Computed values

Crystal; Symmetry; Functional; Result
Ga2Y5Ge; I4/mcm, no. 140; DFT (r2SCAN); "shear modulus 34.9 GPa; modulus of elasticity 88.6 GPa; Poisson's ratio 0.27; theoretical density 5.37 g/cm^3; bulk modulus −V(∂P/∂V) 63.6 GPa; universal anisotropy factor A_U 1.2"
In2La2Ca; P4/mbm, no. 127; DFT (r2SCAN); "shear modulus 21.7 GPa; modulus of elasticity 55.9 GPa; Poisson's ratio 0.29; theoretical density 5.38 g/cm^3; bulk modulus −V(∂P/∂V) 43.7 GPa; universal anisotropy factor A_U 2.3"
Ir3S8; R-3, no. 148; DFT (r2SCAN); "shear modulus 89.2 GPa; modulus of elasticity 216 GPa; Poisson's ratio 0.21; theoretical density 7.53 g/cm^3; bulk modulus −V(∂P/∂V) 124 GPa; universal anisotropy factor A_U 0.34"
Os2RuO6; P42/mnm, no. 136; DFT (r2SCAN); "shear modulus 108 GPa; modulus of elasticity 287 GPa"